DFT results

| Compound | Space group | Theory | Binding energy of the lowest direct exciton [eV] | Energy of the lowest bright exciton [eV] | Refractive index at 589 nm with excitons |
|---|---|---|---|---|---|
| SiF4 | I-43m | HSE06+BSE | 3.688 | 8.122 | 1.322 |